According to DFT (PBEsol), Zr2TiNbGe2 [P-4m2, tetragonal] has a unit cell volume (6 atoms) of 107.2 Å³.
At the revPBE level, Ag8SnSe6 [Pmn21] (remark: it relaxed far from the starting structure) shows a cell volume V of 758.7 Å³ and a number of formula units Z of 2.
According to r2SCAN meta-GGA, In2O3 [Pnma, orthorhombic] has a volume of the unit cell of 237.8 Å³ and a number of atoms in the cell of 20.
At the DFT-LDA level, TlBiF4 [P4/mmm] shows a cell volume V of 100.4 Å³, a number of formula units Z of 1 and a volume per atom of 16.74 Å³.
At the r2SCAN+D4 level, NbON [P4/nmm, tetragonal] shows a cell volume V of 70.92 Å³ and a number of formula units Z of 2.
According to DFT (PBEsol), NaSbS2 [C2/c, monoclinic] has a conventional cell volume of 368.1 Å³ and a number of atoms in the cell of 16.
At the DFT (PBEsol) level, CsBaAs [P4/nmm, tetragonal] shows a cell volume of 260.5 Å³, a number of atoms in the cell of 6 and a volume per atom of 43.42 Å³.
According to rev-vdW-DF2, Sn3Si3C4Ge2 [P3m1, trigonal] has a unit cell volume (12 atoms) of 201.9 Å³.
According to MACE-MPA-0 (machine-learned potential), Fe2Rh8Zn2SnPb3 [I4/mmm, tetragonal] has a unit cell volume of 510.2 Å³ and a number of atoms in the cell of 32.
At the r2SCAN meta-GGA level, Ca6Ag5Au [Cmmm, orthorhombic] shows a volume of the unit cell (Z = 2) of 593.0 Å³.
At the r2SCAN+rVV10 level, KBa2GdTe4 [I4/mmm, tetragonal] shows a unit cell volume of 629.9 Å³, a number of atoms in the cell of 16 and a volume per atom of 39.37 Å³.
According to PET-MAD-S 1.6+D3(BJ) (machine-learned potential), C4H8N10O8 [P-1, triclinic] has a unit-cell volume of 286.2 Å³ and a number of formula units Z of 1.